First-principles data

[r2SCAN+rVV10] GaO (gallium(II) oxide) (space group No. 61): volume = 14 Å³ per atom